Calculated properties

Q: What does r2SCAN+rVV10 give for cubic PbF2(110) deposited on tetragonal CuGaS2(110)?
A: The work of separation is 0.693 J/m², the shortest distance across is 1.86 Å and the interface dipole is -1.30 eV.

Q: What does r²SCAN give for a-Co–Zr–Si (79 at.% Co, 13 at.% Zr and 8 at.% Si) (remark: a learned potential made the glass)?
A: The density is 8.145 g/cm³, the mean coordination is 12.41, the mean bond length is 2.600 Å and the formation energy is -0.077 eV/atom.

Task: estimate the r²SCAN result for Mg5AgIn2Ga2 in No. 127.
Answer: mean Bader charge (Mg) 1.46 e, mean Bader charge (Ag) -2.32 e, mean Bader charge (In) -0.59 e and mean Bader charge (Ga) -1.90 e

Q: What does r2SCAN+rVV10 give for (NH4)2SnCl6 in No. 225?
A: The field gradient Vzz (N) is 0.00 ×10²¹ V/m², the field gradient Vzz (H) is 3.19 ×10²¹ V/m², the field gradient's asymmetry (H) is 0.00, the quadrupole coupling size (H) is 0.220 MHz, the highest NQR line (H) is 0.165 MHz and the field gradient Vzz (Sn) is 0.00 ×10²¹ V/m².